First-principles data

## cubic V3Al [Fm-3m, No. 225]
LDA results
cell volume V (16 atoms): 209.3 Å³
volume per atom: 13.08 Å³

## zinc-blende GaAs
LDA results
cell volume (8 atoms): 178.7 Å³

## Sb [Im-3m]
PBEsol results
conventional cell volume (2 atoms): 51.70 Å³

## trigonal Sr2GeSe3 [P-3m1, No. 164]
r2SCAN results
volume of the unit cell (Z = 1): 169.1 Å³
volume per atom: 28.18 Å³

## tetragonal CoMo4Nb5 [P4/mmm, No. 123]
SevenNet-l3i5 (machine-learned potential) results
unit cell volume (Z = 1): 166.8 Å³
volume per atom: 16.68 Å³

## monoclinic MoCa3O6 [P2_1/c, No. 14]
r2SCAN+rVV10 results
cell volume (Z = 2): 253.0 Å³
volume per atom: 12.65 Å³

## In2BiSe [Fddd]
HSE06 results
volume of the unit cell: 887.9 Å³
number of formula units Z: 8

## rhombohedral ZnPrLi4Sb3 [R3m, No. 160]
r2SCAN+rVV10 results
cell volume (hexagonal axes, 27 atoms): 598.3 Å³
volume per atom: 22.16 Å³

## SrZn2O3 [Immm]
PBEsol+D3 results
unit cell volume (Z = 2): 144.3 Å³
volume per atom: 12.03 Å³

## NbPt5 [Cmmm]
r2SCAN results
cell volume V (12 atoms): 186.7 Å³

## cubic IrTe2 [Pa-3, No. 205]
r2SCAN results
remark: doubtful
unit cell volume (Z = 4): 275.4 Å³

## Mg4NCl5 [C2/c]
r2SCAN+U results
conventional cell volume: 745.2 Å³
number of atoms in the cell: 40
volume per atom: 18.63 Å³

## tetragonal MnLi2Na4Cl8 [I4/mmm, No. 139]
PBE results
unit-cell volume: 678.1 Å³
number of formula units Z: 2

## trigonal Al2NbZr3 [P-3m1, No. 164]
r2SCAN results
unit-cell volume (Z = 1): 118.0 Å³

## tetragonal Ga2SeS4 [I4/m, No. 87]
HSE06 results
cell volume (14 atoms): 314.9 Å³
volume per atom: 22.49 Å³

## rhombohedral Pb3Cd2S3Se2 [R-3m, No. 166]
PBEsol results
unit cell volume (hexagonal axes): 727.1 Å³
number of formula units Z: 3

## rhombohedral ZnMgSe2 [R3m, No. 160]
r2SCAN results
volume of the unit cell (hexagonal axes): 587.0 Å³
number of formula units Z: 6

## triclinic V11NiO18 [P1, No. 1]
HSE06 results
cell volume V (Z = 1): 300.3 Å³

## tetragonal Ga2AlAs3 [I-4m2, No. 119]
CHGNet 0.3.0 (machine-learned potential) results
unit-cell volume (Z = 2): 284.9 Å³
volume per atom: 23.74 Å³

## monoclinic InCd2NaS4 [Cm, No. 8]
PBEsol results
volume of the unit cell: 408.0 Å³
number of atoms in the cell: 16
volume per atom: 25.50 Å³

## monoclinic BiAlPd2V4 [Cm, No. 8]
PBEsol results
unit cell volume (16 atoms): 240.2 Å³

## MgCd3S3Se [R3m]
PBE results
unit cell volume (hexagonal axes, 24 atoms): 628.4 Å³

## orthorhombic Ti2PbBaO6 [Amm2, No. 38]
PBEsol+U results
remark: doubtful
unit cell volume (Z = 2): 251.1 Å³

## B2 KH
PET-OMat-S+D3(BJ) (machine-learned potential) results
volume of the conventional unit cell (2 atoms): 37.00 Å³